First-principles data

We ran r²SCAN+rVV10 on Ag4GaTe5 [I4/m] and found that its unscreened Drude plasma energy is 4.58 eV, its lowest unscreened intraband plasma energy over electric-field directions is 4.38 eV, its energy of the lowest plasmon mode is 15.00 eV, its localized surface plasmon resonance quality factor −ε_1/ε_2 at 633 nm is 0.15, its absorptance averaged over the solar spectrum in the opaque limit is 40 % and its fraction of daylight transmitted by a 10-nm-thick film is 44 %.
When ScCuZn [P-62m] is calculated with DFT-r2SCAN, the unscreened Drude plasma energy is 4.81 eV, the lowest unscreened intraband plasma energy over electric-field directions is 4.17 eV, the energy of the lowest plasmon mode is 12.99 eV, the absorptance averaged over the solar spectrum in the opaque limit is 37 %, the fraction of daylight transmitted by a 10-nm-thick film is 24 % and the width of the energy range where the principal components of Re ε differ in sign is 0.00 eV.